We ran r2SCAN with HSE06 band edges on an oxygen-site vacancy (v_O) in monoclinic K3VO3S (space group P21/m) (site 4f at 0.05 0.52 0.24, in the growth that favours it most) and found that its formation energy with Fermi level at valence band top (charge +2) is -0.72 eV, its formation energy with Fermi level at valence band top (charge +1) is -1.17 eV and its formation energy with Fermi level at valence band top (charge 0) is 1.14 eV.
We ran MS-PBEl on cubic Ca2ScBiO6 (space group Fm-3m) and found that its volume is 14.0 Å³/atom.
When orthorhombic Ba2Y2AgAuSe2Te4 (space group Amm2) is calculated with vdW-DF3-opt1, the formation energy is -1.41 eV/atom.
When Zr10AlSnSb4 (space group I422) is calculated with DFT (r2SCAN), the field gradient Vzz (Al) is 2.48 ×10²¹ V/m², the field gradient's asymmetry (Al) is 0.00, the quadrupole coupling size (Al) is 8.80 MHz, the highest NQR line (Al) is 2.64 MHz, the field gradient Vzz (Sn) is 7.18 ×10²¹ V/m² and the field gradient's asymmetry (Sn) is 0.00.
We ran hybrid DFT (HSE06) on the Y 3d5/2 core level of YSi2 (space group P6/mmm) and found that its binding energy from the Fermi level is 155.29 eV.
We ran r2SCAN+rVV10 shifted to the HSE06 gap on Ba2GaAlTe5 (space group Cmc21) and found that its theoretical onset above band gap is 0.36 eV, its onset of direct absorption at 10 per μm is 2.40 eV, its direct absorption at 589 nm is 4.9 per μm and its efficiency of an ideal solar cell 0.5 μm thick by direct absorption is 24.5 %.
When InS (space group R-3m) is calculated with r2SCAN+rVV10, the layer thickness between outermost nuclei is 5.15 Å, the layer strain when freed is -0.3 %, the layer spacing in the crystal is 8.14 Å and the shortest contact between layers is 3.75 Å.
We ran r2SCAN+U+rVV10 on cubic Cs2KCrCl6 (space group Fm-3m) and found that its distance to the next valence band of its spin is 0.00 eV.
We ran DFT (r2SCAN) on Gd2GaGe (space group Amm2) and found that its unscreened plasma energy of free electrons is 3.25 eV, its least unscreened plasma energy over polarisations is 2.40 eV, its lowest plasmon is 13.99 eV, its sunlight absorbed by an opaque piece is 55 %, its daylight through a 10 nm film is 27 % and its width of hyperbolic range is 0.01 eV.
When tetragonal Ca2Pd4CuGa3 (space group P-4m2) is calculated with DFT (r2SCAN), the bulk modulus is 98 GPa.
When the (10-10) facet of hexagonal GdInO3 (space group P63cm) (O termination above GdInO, O and GdInO3) is calculated with DFT (r2SCAN), the moment within spheres of topmost atoms (Gd) is 6.83 μB.
When cubic Sr2FeTiO6 (space group Fm-3m) is calculated with hybrid DFT (HSE06), the theoretical band gap is 0.00 eV.
We ran HSE06 fit to orders, Monte Carlo on tetragonal CuFe2O2F4 (space group P42/mnm) (couplings: orders-hse06, transition: Néel, kelvin: 300) (remark: classical, and 374 K with the quantum factor) and found that its Néel temperature by the fit to orders in HSE06 is 203 K.
When rhombohedral FrLuSe2 (space group R-3m) is calculated with DFT-PBEsol (remark: without LO-TO splitting), the highest zone-center phonon frequency is 167 cm-1.
We ran DFT (r2SCAN) on monoclinic ScNbO4 (space group C2/m) (at 600 K) and found that its lattice thermal conductivity is 4.8 W/(m K), its isotopically pure lattice thermal conductivity is 4.8 W/(m K), its lattice thermal conductivity in 100 nm grains is 3.8 W/(m K), its lattice thermal diffusivity is 1.7 mm²/s, its isochoric heat capacity is 2.78 MJ/(m³ K) and its heat capacity weighted anharmonic linewidth percent of frequency is 4.9.
We ran DFT (r2SCAN) on LaY5Se6 (space group C2/m) and found that its plasma frequency is 5.36 eV, its rms Fermi velocity is 7.16 ×10⁵ m/s, its resistivity times mean free path is 13.0 ×10⁻¹⁶ Ω m², its lowest plasma frequency is 5.21 eV, its highest plasma frequency is 5.52 eV and its resistivity times mean free path along best axis is 12.5 ×10⁻¹⁶ Ω m².
We ran PET-OMat-S (machine-learned potential) on a neutral gallium-site vacancy (V_Ga) (7-fold site) in orthorhombic BaCo2Ga3 (space group Cmcm) (24-atom cell, from the pure elements) and found that its formation energy is 2.28 eV.
When epitaxial BaTiO3 on Ge(001), with 6 added O atoms is calculated with r2SCAN+rVV10 (remark: not checked against measurements), the electronic permittivity of the film along the normal is 5.73.
When orthorhombic Ba5In4Te4Se7 (space group Imm2) is calculated with r2SCAN+rVV10, the elastic constant (C44) is 6.0 GPa, the elastic constant (C55) is 17.4 GPa and the elastic constant (C66) is 24.1 GPa.
We ran r2SCAN+rVV10 on orthorhombic Y5In2Te2 (space group Cmce) and found that its mean Bader basin volume (Y) is 18.9 Å³, its mean Bader basin volume (In) is 38.1 Å³ and its mean Bader basin volume (Te) is 41.7 Å³.
When orthorhombic Sc3IrC4 (space group Immm) is calculated with DFT (r2SCAN), the reflectance (450 nm) is 43 %, the reflectance (550 nm) is 41 %, the reflectance (633 nm) is 37 % and the reflectance (650 nm) is 37 %.
We ran r2SCAN with HSE06 band edges on Ni on Sn's site in Tb3CuSnS7 (space group P63) (remark: further charges may be stable) and found that its zero phonon line (electron capture at charge -1) is 1.37 eV, its relaxation energy (electron capture at charge -1) is 0.38 eV, its mean phonon energy (electron capture at charge -1) is 30 meV, its lower bound on the Huang Rhys factor (electron capture at charge -1) is 12.6, its classical barrier to nonradiative capture (electron capture at charge -1) is 0.66 eV and its emission peak if radiative (electron capture at charge -1) is 1.00 eV.
We ran DFT (LDA) on trigonal Sr2MgH6 (space group P-3m1) (remark: doubtful) and found that its mean electron effective mass is 0.39 m_e.
When tetragonal PbMn(SO4)2 (space group P43212) is calculated with r2SCAN+U, the bulk over shear modulus is 2.42, the longitudinal sound speed is 4.83 km/s, the transverse sound speed is 2.49 km/s, the mean sound speed is 2.79 km/s, the Debye temperature is 351 K and the minimum lattice thermal conductivity is 0.98 W/(m K).